Simulation summary

Ca2O8Ti3 (C2/m) was studied in r2SCAN shifted to the HSE06 gap, where its direct optical absorption onset E_onset at 1 μm⁻¹ equals 4.66 eV, its calculated energy difference ΔE (absorption onset minus band gap) equals 0.24 eV, its direct optical absorption onset E_onset at 10 μm⁻¹ equals 4.83 eV, its absorption coefficient at 589 nm from direct transitions equals 0.00 per μm and its ideal PCE at 0.5 μm absorber thickness (direct transitions only) equals 0.0 %.

Within r2SCAN+rVV10 shifted to the HSE06 gap, NH4Be(NH3)F3·NH3 (P212121) is found to have a direct optical absorption onset E_onset at 1 μm⁻¹ of 7.16 eV, a calculated energy difference ΔE (absorption onset minus band gap) of 0.20 eV, a direct optical absorption onset E_onset at 10 μm⁻¹ of 9.11 eV, an absorption coefficient at 589 nm from direct transitions of 0.00 per μm and an ideal PCE at 0.5 μm absorber thickness (direct transitions only) of 0.0 %.

C17H11LaO11 (P-1) was studied in r2SCAN+rVV10 shifted to the HSE06 gap, where its direct optical absorption onset E_onset at 1 μm⁻¹ equals 4.12 eV, its calculated energy difference ΔE (absorption onset minus band gap) equals 0.04 eV, its direct optical absorption onset E_onset at 10 μm⁻¹ equals 4.23 eV, its absorption coefficient at 589 nm from direct transitions equals 0.00 per μm and its ideal PCE at 0.5 μm absorber thickness (direct transitions only) equals 0.0 %.

Within r2SCAN shifted to the HSE06 gap, N4PTbZn2 (I-42m) (remark: 4f levels left out) is found to have a direct optical absorption onset E_onset at 1 μm⁻¹ of 4.27 eV, a calculated energy difference ΔE (absorption onset minus band gap) of 0.48 eV, a direct optical absorption onset E_onset at 10 μm⁻¹ of 4.59 eV, an absorption coefficient at 589 nm from direct transitions of 0.00 per μm and an ideal PCE at 0.5 μm absorber thickness (direct transitions only) of 0.0 %.

Within r2SCAN+U+rVV10 shifted to the HSE06 gap, F6MnSn2 (C2/c) is found to have a direct optical absorption onset E_onset at 1 μm⁻¹ of 5.00 eV, a calculated energy difference ΔE (absorption onset minus band gap) of 0.40 eV, a direct optical absorption onset E_onset at 10 μm⁻¹ of 5.44 eV, an absorption coefficient at 589 nm from direct transitions of 0.00 per μm and an ideal PCE at 0.5 μm absorber thickness (direct transitions only) of 0.0 %.

BiBr8CsPb2 (P2/m) was studied in r2SCAN+rVV10 shifted to the HSE06 gap, where its direct optical absorption onset E_onset at 1 μm⁻¹ equals 3.15 eV, its calculated energy difference ΔE (absorption onset minus band gap) equals 0.25 eV, its direct optical absorption onset E_onset at 10 μm⁻¹ equals 3.44 eV, its absorption coefficient at 589 nm from direct transitions equals 0.00 per μm and its ideal PCE at 0.5 μm absorber thickness (direct transitions only) equals 2.8 %.

FrCl5 (C2/m) was studied in r2SCAN+rVV10 shifted to the HSE06 gap, where its direct optical absorption onset E_onset at 1 μm⁻¹ equals 3.63 eV, its calculated energy difference ΔE (absorption onset minus band gap) equals 0.12 eV, its direct optical absorption onset E_onset at 10 μm⁻¹ equals 3.74 eV, its absorption coefficient at 589 nm from direct transitions equals 0.00 per μm and its ideal PCE at 0.5 μm absorber thickness (direct transitions only) equals 0.8 %.

Ce3CuGeS7 (P63) was studied in r2SCAN shifted to the HSE06 gap, where its direct optical absorption onset E_onset at 1 μm⁻¹ equals 2.88 eV, its calculated energy difference ΔE (absorption onset minus band gap) equals 0.24 eV, its direct optical absorption onset E_onset at 10 μm⁻¹ equals 4.12 eV, its absorption coefficient at 589 nm from direct transitions equals 0.00 per μm and its ideal PCE at 0.5 μm absorber thickness (direct transitions only) equals 4.5 %.

Within r2SCAN+rVV10 shifted to the HSE06 gap, C6H12CuN2O8 (Fdd2) is found to have a direct optical absorption onset E_onset at 1 μm⁻¹ of 4.53 eV, a calculated energy difference ΔE (absorption onset minus band gap) of 0.07 eV, a direct optical absorption onset E_onset at 10 μm⁻¹ of 4.63 eV, an absorption coefficient at 589 nm from direct transitions of 0.00 per μm and an ideal PCE at 0.5 μm absorber thickness (direct transitions only) of 0.0 %.

Within r2SCAN+rVV10 shifted to the HSE06 gap, C6H10N4O4 (P-1) is found to have a direct optical absorption onset E_onset at 1 μm⁻¹ of 5.71 eV, a calculated energy difference ΔE (absorption onset minus band gap) of 0.67 eV, a direct optical absorption onset E_onset at 10 μm⁻¹ of 6.30 eV, an absorption coefficient at 589 nm from direct transitions of 0.00 per μm and an ideal PCE at 0.5 μm absorber thickness (direct transitions only) of 0.0 %.

Within r2SCAN+rVV10 shifted to the HSE06 gap, P2S3 (Pmn21) is found to have a direct optical absorption onset E_onset at 1 μm⁻¹ of 3.30 eV, a calculated energy difference ΔE (absorption onset minus band gap) of 0.11 eV, a direct optical absorption onset E_onset at 10 μm⁻¹ of 3.63 eV, an absorption coefficient at 589 nm from direct transitions of 0.00 per μm and an ideal PCE at 0.5 μm absorber thickness (direct transitions only) of 2.2 %.

C10H19N2O5P (P-1) was studied in r2SCAN+rVV10 shifted to the HSE06 gap, where its direct optical absorption onset E_onset at 1 μm⁻¹ equals 6.85 eV, its calculated energy difference ΔE (absorption onset minus band gap) equals 0.06 eV, its direct optical absorption onset E_onset at 10 μm⁻¹ equals 6.91 eV, its absorption coefficient at 589 nm from direct transitions equals 0.00 per μm and its ideal PCE at 0.5 μm absorber thickness (direct transitions only) equals 0.0 %.

F6GeZr (P2/c) was studied in r2SCAN+rVV10 shifted to the HSE06 gap, where its direct optical absorption onset E_onset at 1 μm⁻¹ equals 5.94 eV, its calculated energy difference ΔE (absorption onset minus band gap) equals 0.13 eV, its direct optical absorption onset E_onset at 10 μm⁻¹ equals 6.15 eV, its absorption coefficient at 589 nm from direct transitions equals 0.00 per μm and its ideal PCE at 0.5 μm absorber thickness (direct transitions only) equals 0.0 %.

LiMgO2Rb (C2/m) was studied in r2SCAN shifted to the HSE06 gap, where its direct optical absorption onset E_onset at 1 μm⁻¹ equals 5.04 eV, its calculated energy difference ΔE (absorption onset minus band gap) equals 0.08 eV, its direct optical absorption onset E_onset at 10 μm⁻¹ equals 5.83 eV, its absorption coefficient at 589 nm from direct transitions equals 0.00 per μm and its ideal PCE at 0.5 μm absorber thickness (direct transitions only) equals 0.0 %.

Within r2SCAN+rVV10 shifted to the HSE06 gap, C15H26O3S (P1) is found to have a direct optical absorption onset E_onset at 1 μm⁻¹ of 5.93 eV, a calculated energy difference ΔE (absorption onset minus band gap) of 0.07 eV, a direct optical absorption onset E_onset at 10 μm⁻¹ of 6.15 eV, an absorption coefficient at 589 nm from direct transitions of 0.00 per μm and an ideal PCE at 0.5 μm absorber thickness (direct transitions only) of 0.0 %.

TbAl3(BO3)4 (R32) was studied in r2SCAN shifted to the HSE06 gap (remark: 4f levels left out), where its direct optical absorption onset E_onset at 1 μm⁻¹ equals 7.50 eV, its calculated energy difference ΔE (absorption onset minus band gap) equals 0.07 eV, its direct optical absorption onset E_onset at 10 μm⁻¹ equals 8.17 eV, its absorption coefficient at 589 nm from direct transitions equals 0.00 per μm and its ideal PCE at 0.5 μm absorber thickness (direct transitions only) equals 0.0 %.

IPZn2 (I-42d) was studied in r2SCAN+rVV10 shifted to the HSE06 gap, where its direct optical absorption onset E_onset at 1 μm⁻¹ equals 2.95 eV, its calculated energy difference ΔE (absorption onset minus band gap) equals 0.05 eV, its direct optical absorption onset E_onset at 10 μm⁻¹ equals 3.78 eV, its absorption coefficient at 589 nm from direct transitions equals 0.00 per μm and its ideal PCE at 0.5 μm absorber thickness (direct transitions only) equals 5.0 %.

Within r2SCAN shifted to the HSE06 gap, Ba3O12SrW2Zn2 (R3m) is found to have a direct optical absorption onset E_onset at 1 μm⁻¹ of 4.83 eV, a calculated energy difference ΔE (absorption onset minus band gap) of 0.32 eV, a direct optical absorption onset E_onset at 10 μm⁻¹ of 4.94 eV, an absorption coefficient at 589 nm from direct transitions of 0.00 per μm and an ideal PCE at 0.5 μm absorber thickness (direct transitions only) of 0.0 %.

Within r2SCAN+U shifted to the HSE06 gap, B3CrO9Sr3 (R-3) is found to have a direct optical absorption onset E_onset at 1 μm⁻¹ of 4.97 eV, a calculated energy difference ΔE (absorption onset minus band gap) of 0.10 eV, a direct optical absorption onset E_onset at 10 μm⁻¹ of 6.33 eV, an absorption coefficient at 589 nm from direct transitions of 0.00 per μm and an ideal PCE at 0.5 μm absorber thickness (direct transitions only) of 0.0 %.

Cl5MnSnTl (C2/c) was studied in r2SCAN+U+rVV10 shifted to the HSE06 gap, where its direct optical absorption onset E_onset at 1 μm⁻¹ equals 3.97 eV, its calculated energy difference ΔE (absorption onset minus band gap) equals 0.20 eV, its direct optical absorption onset E_onset at 10 μm⁻¹ equals 4.06 eV, its absorption coefficient at 589 nm from direct transitions equals 0.00 per μm and its ideal PCE at 0.5 μm absorber thickness (direct transitions only) equals 0.0 %.

Within r2SCAN shifted to the HSE06 gap, CsNa3P4O12·4H2O (Imm2) is found to have a direct optical absorption onset E_onset at 1 μm⁻¹ of 7.54 eV, a calculated energy difference ΔE (absorption onset minus band gap) of 0.50 eV, a direct optical absorption onset E_onset at 10 μm⁻¹ of 8.81 eV, an absorption coefficient at 589 nm from direct transitions of 0.00 per μm and an ideal PCE at 0.5 μm absorber thickness (direct transitions only) of 0.0 %.

O12P4RbSm (C2/c) was studied in r2SCAN shifted to the HSE06 gap (remark: 4f levels left out), where its direct optical absorption onset E_onset at 1 μm⁻¹ equals 8.06 eV, its calculated energy difference ΔE (absorption onset minus band gap) equals 0.63 eV, its direct optical absorption onset E_onset at 10 μm⁻¹ equals 8.78 eV, its absorption coefficient at 589 nm from direct transitions equals 0.00 per μm and its ideal PCE at 0.5 μm absorber thickness (direct transitions only) equals 0.0 %.

AgBe2F6Tl (C2/c) was studied in r2SCAN shifted to the HSE06 gap, where its direct optical absorption onset E_onset at 1 μm⁻¹ equals 5.65 eV, its calculated energy difference ΔE (absorption onset minus band gap) equals 0.41 eV, its direct optical absorption onset E_onset at 10 μm⁻¹ equals 5.83 eV, its absorption coefficient at 589 nm from direct transitions equals 0.00 per μm and its ideal PCE at 0.5 μm absorber thickness (direct transitions only) equals 0.0 %.

Nb2O5 (P-1) was studied in r2SCAN shifted to the HSE06 gap, where its direct optical absorption onset E_onset at 1 μm⁻¹ equals 3.92 eV, its calculated energy difference ΔE (absorption onset minus band gap) equals 0.16 eV, its direct optical absorption onset E_onset at 10 μm⁻¹ equals 4.51 eV, its absorption coefficient at 589 nm from direct transitions equals 0.00 per μm and its ideal PCE at 0.5 μm absorber thickness (direct transitions only) equals 0.1 %.

Within r2SCAN shifted to the HSE06 gap, CsO4PbV (P21/m) is found to have a direct optical absorption onset E_onset at 1 μm⁻¹ of 5.00 eV, a calculated energy difference ΔE (absorption onset minus band gap) of 0.14 eV, a direct optical absorption onset E_onset at 10 μm⁻¹ of 5.01 eV, an absorption coefficient at 589 nm from direct transitions of 0.00 per μm and an ideal PCE at 0.5 μm absorber thickness (direct transitions only) of 0.0 %.

Within r2SCAN shifted to the HSE06 gap + spin-orbit coupling, NO2PaRa (P4/mmm) is found to have a direct optical absorption onset E_onset at 1 μm⁻¹ of 3.95 eV, a calculated energy difference ΔE (absorption onset minus band gap) of 0.99 eV, a direct optical absorption onset E_onset at 10 μm⁻¹ of 4.36 eV, an absorption coefficient at 589 nm from direct transitions of 0.00 per μm and an ideal PCE at 0.5 μm absorber thickness (direct transitions only) of 0.6 %.

La2LiO6V (P-1) was studied in r2SCAN shifted to the HSE06 gap, where its direct optical absorption onset E_onset at 1 μm⁻¹ equals 4.61 eV, its calculated energy difference ΔE (absorption onset minus band gap) equals 0.14 eV, its direct optical absorption onset E_onset at 10 μm⁻¹ equals 5.28 eV, its absorption coefficient at 589 nm from direct transitions equals 0.00 per μm and its ideal PCE at 0.5 μm absorber thickness (direct transitions only) equals 0.0 %.

AgF6GaNi (P-31c) was studied in r2SCAN+U shifted to the HSE06 gap, where its direct optical absorption onset E_onset at 1 μm⁻¹ equals 5.09 eV, its calculated energy difference ΔE (absorption onset minus band gap) equals 0.77 eV, its direct optical absorption onset E_onset at 10 μm⁻¹ equals 5.46 eV, its absorption coefficient at 589 nm from direct transitions equals 0.00 per μm and its ideal PCE at 0.5 μm absorber thickness (direct transitions only) equals 0.0 %.

Within r2SCAN+rVV10 shifted to the HSE06 gap, AlInS3 (P21/m) is found to have a direct optical absorption onset E_onset at 1 μm⁻¹ of 3.08 eV, a calculated energy difference ΔE (absorption onset minus band gap) of 0.29 eV, a direct optical absorption onset E_onset at 10 μm⁻¹ of 3.67 eV, an absorption coefficient at 589 nm from direct transitions of 0.00 per μm and an ideal PCE at 0.5 μm absorber thickness (direct transitions only) of 3.8 %.

TlCaUCl6 (P-31c) was studied in r2SCAN+U shifted to the HSE06 gap, where its direct optical absorption onset E_onset at 1 μm⁻¹ equals 3.14 eV, its calculated energy difference ΔE (absorption onset minus band gap) equals 0.01 eV, its direct optical absorption onset E_onset at 10 μm⁻¹ equals 3.50 eV, its absorption coefficient at 589 nm from direct transitions equals 0.00 per μm and its ideal PCE at 0.5 μm absorber thickness (direct transitions only) equals 3.1 %.

Within r2SCAN shifted to the HSE06 gap, Cr4K2O13 (Pc) is found to have a direct optical absorption onset E_onset at 1 μm⁻¹ of 3.59 eV, a calculated energy difference ΔE (absorption onset minus band gap) of 0.25 eV, a direct optical absorption onset E_onset at 10 μm⁻¹ of 4.01 eV, an absorption coefficient at 589 nm from direct transitions of 0.00 per μm and an ideal PCE at 0.5 μm absorber thickness (direct transitions only) of 1.0 %.

K3Co2PaO6 (C2/m) was studied in r2SCAN+U shifted to the HSE06 gap, where its direct optical absorption onset E_onset at 1 μm⁻¹ equals 4.40 eV, its calculated energy difference ΔE (absorption onset minus band gap) equals 0.43 eV, its direct optical absorption onset E_onset at 10 μm⁻¹ equals 5.01 eV, its absorption coefficient at 589 nm from direct transitions equals 0.00 per μm and its ideal PCE at 0.5 μm absorber thickness (direct transitions only) equals 0.0 %.